DFT results

| Compound | Space group | Method | Result |
|---|---|---|---|
| LuYCl$_6$ | C2, No. 5 | r²SCAN0 | cell volume V (Z = 2) 500.3 Å³ |
| lonsdaleite Si | - | PET-OMAD-S (machine-learned potential) | unit cell volume 80.12 Å³; number of atoms in the cell 4 |
| BeVO2 | P3m1 | r²SCAN+U | conventional cell volume 34.76 Å³; number of atoms in the cell 4; volume per atom 8.690 Å³ |
| InGaO$_3$ | R32, No. 155 | r²SCAN+SOC | volume of the conventional unit cell (hexagonal axes, Z = 6) 336.4 Å³ |
| CsLiSnBr$_2$Cl$_4$ | C2, No. 5 | DFT-r2SCAN | unit cell volume 610.4 Å³; number of atoms in the cell 18; volume per atom 33.91 Å³ |
| NaIO$_3$ | P6$_3$, No. 173 | vdW-DF3-opt2 | cell volume V (10 atoms) 159.5 Å³ |
| NiO$_2$F | C222$_1$, No. 20 | DFT-HSE06 | cell volume V 155.5 Å³; number of formula units Z 4; volume per atom 9.718 Å³ |
| Hf$_3$Fe$_4$Ga | R-3m, No. 166 | MACE-MPA-0 (machine-learned potential) | unit cell volume (hexagonal axes) 348.5 Å³; number of atoms in the cell 24 |